Computed values

- Cr5Se6S2 [P-3m1]: r2SCAN + spin-orbit coupling μ_orb of S (spins ∥ c) 0.005 μ_B, S orbital moment for magnetization along the a axis 0.003 μ_B
- NaCuCrS3 [P21/m]: r2SCAN + spin-orbit coupling m_orb(Cu) for M ∥ b 0.018 μ_B
- SrMnO2I [Cmcm]: r2SCAN + spin-orbit coupling m_orb(I) for M ∥ b 0.000 μ_B
- LaMnGa3 [Pm-3m]: r2SCAN + spin-orbit coupling Mn orbital moment for magnetization along the a axis 0.016 μ_B
- HfMoCo4 [F-43m]: r2SCAN + spin-orbit coupling Hf orbital moment for magnetization along the a axis -0.014 μ_B, Mo orbital moment for magnetization along the a axis -0.028 μ_B, Co orbital moment for magnetization along the a axis 0.097 μ_B
- FeCo2RhN [P4/mmm]: r2SCAN + spin-orbit coupling N orbital moment for magnetization along the a axis 0.003 μ_B
- TiMn2Co [F-43m]: r2SCAN + spin-orbit coupling Ti orbital moment for magnetization along the a axis -0.005 μ_B, Co orbital moment for magnetization along the a axis 0.041 μ_B
- Mn5CuAl6 [Cmmm]: r2SCAN + spin-orbit coupling Cu orbital moment for magnetization along the a axis 0.004 μ_B, m_orb(Cu) for M ∥ b 0.004 μ_B
- Hf2FeRh [Fm-3m]: r2SCAN + spin-orbit coupling μ_orb of Fe (spins ∥ c) 0.018 μ_B, μ_orb of Rh (spins ∥ c) 0.020 μ_B, Fe orbital moment for magnetization along the a axis 0.020 μ_B
- Y12Co6Sb [Im-3]: r2SCAN + spin-orbit coupling Y orbital moment for magnetization along the a axis -0.003 μ_B, Co orbital moment for magnetization along the a axis 0.043 μ_B
- Y5Zr4Co4 [I4/m]: r2SCAN + spin-orbit coupling μ_orb of Co (spins ∥ c) 0.058 μ_B, Co orbital moment for magnetization along the a axis 0.055 μ_B
- K2NaGdCl6 [Fm-3m]: r2SCAN + spin-orbit coupling Gd orbital moment for magnetization along the a axis 0.013 μ_B
- MnV4Se8 [F-43m]: r2SCAN + spin-orbit coupling Mn orbital moment for magnetization along the a axis 0.011 μ_B, V orbital moment for magnetization along the a axis -0.014 μ_B
- Ni2MnIn [I4/mmm]: r2SCAN + spin-orbit coupling μ_orb of Ni (spins ∥ c) 0.042 μ_B, Ni orbital moment for magnetization along the a axis 0.030 μ_B
- CoGa3 [Cmcm]: r2SCAN + spin-orbit coupling μ_orb of Co (spins ∥ c) 0.024 μ_B
- TaMnFe [Imma]: r2SCAN + spin-orbit coupling m_orb(Fe) for M ∥ b 0.061 μ_B, μ_orb of Fe (spins ∥ c) 0.047 μ_B
- Cs2PtO2 [I4/mmm]: r2SCAN + spin-orbit coupling μ_orb of Pt (spins ∥ c) 0.081 μ_B, m_orb(O) for M ∥ b 0.017 μ_B
- Zr2FeCo [Fm-3m]: r2SCAN + spin-orbit coupling Zr orbital moment for magnetization along the a axis -0.011 μ_B, Fe orbital moment for magnetization along the a axis 0.023 μ_B, Co orbital moment for magnetization along the a axis 0.052 μ_B
- ScVPt6 [P4/mmm]: r2SCAN + spin-orbit coupling μ_orb of V (spins ∥ c) 0.045 μ_B, V orbital moment for magnetization along the a axis 0.025 μ_B
- CrFeIr [P-6m2]: r2SCAN + spin-orbit coupling μ_orb of Cr (spins ∥ c) 0.055 μ_B, Fe orbital moment for magnetization along the a axis 0.072 μ_B
- HfCrP [Pnma]: r2SCAN + spin-orbit coupling μ_orb of Hf (spins ∥ c) -0.009 μ_B, Hf orbital moment for magnetization along the a axis -0.005 μ_B
- ZnGaF6 [R-3]: r2SCAN + spin-orbit coupling orbital moment μ_L of Zn for spins parallel to [0.54 1 −0.45] 0.011 μ_B, orbital moment μ_L of Zn for spins parallel to [1 −0.29 −0.05] 0.012 μ_B
- Sc2CoNi3 [P6_3/mmc]: r2SCAN + spin-orbit coupling μ_orb of Sc (spins ∥ c) -0.001 μ_B, μ_orb of Co (spins ∥ c) 0.085 μ_B, μ_orb of Ni (spins ∥ c) 0.017 μ_B, orbital moment μ_L of Co with magnetisation parallel to [120] 0.068 μ_B
- VFe4Ni3 [Immm]: r2SCAN + spin-orbit coupling m_orb(V) for M ∥ b -0.018 μ_B, V orbital moment for magnetization along the a axis -0.011 μ_B